{"compound": "Nb6Co16Si7", "space_group": "Fm-3m", "method": "r²SCAN", "remark": "without LO-TO splitting", "maximum zone-center phonon frequency (no LO-TO splitting) [1/cm]": 484}
{"compound": "Ni3In2Ge", "space_group": "P6/mmm", "system": "-0.8% equibiaxial strain in (11-20)", "method": "HSE06", "remark": "without LO-TO splitting", "maximum zone-center phonon frequency (no LO-TO splitting) [1/cm]": 310}
{"compound": "BAl2P3", "space_group": "Immm", "method": "HSE03", "remark": "without LO-TO splitting", "maximum zone-center phonon frequency (no LO-TO splitting) [1/cm]": 377}
{"compound": "CaLaAgTe3", "space_group": "P21/m", "method": "PBEsol", "remark": "without LO-TO splitting", "maximum zone-center phonon frequency (no LO-TO splitting) [1/cm]": 192}
{"compound": "Al6P3As2Sb", "space_group": "P-4m2", "method": "r²SCAN", "remark": "without LO-TO splitting", "maximum zone-center phonon frequency (no LO-TO splitting) [1/cm]": 447}
{"compound": "Ni4Ag", "space_group": "R-3m", "system": "keeping the Pd4Ag lattice", "method": "PET-OMat-S (machine-learned potential)", "remark": "without LO-TO splitting", "maximum zone-center phonon frequency (no LO-TO splitting) [1/cm]": 182}
{"compound": "Ta(NH3)3F5", "space_group": "P21/c", "method": "r2SCAN+rVV10", "remark": "without LO-TO splitting", "maximum zone-center phonon frequency (no LO-TO splitting) [1/cm]": 3531}
{"compound": "Mg3ZnIn", "space_group": "C2/m", "method": "PET-OMat-S (machine-learned potential)", "remark": "without LO-TO splitting", "maximum zone-center phonon frequency (no LO-TO splitting) [1/cm]": 253}
{"compound": "ZrMoO5", "space_group": "C2/c", "method": "HSE06", "remark": "without LO-TO splitting", "maximum zone-center phonon frequency (no LO-TO splitting) [1/cm]": 1008}
{"compound": "gamma-iron disilicide", "method": "PBEsol", "remark": "without LO-TO splitting", "maximum zone-center phonon frequency (no LO-TO splitting) [1/cm]": 329}
{"compound": "VTaP2", "space_group": "Pmc21", "method": "PBEsol", "remark": "without LO-TO splitting", "maximum zone-center phonon frequency (no LO-TO splitting) [1/cm]": 417}
{"compound": "Mg2Zn3S4Se", "space_group": "R3m", "system": "on the lattice of Mg2Cd3S4Se", "method": "r²SCAN", "remark": "without LO-TO splitting", "maximum zone-center phonon frequency (no LO-TO splitting) [1/cm]": 339}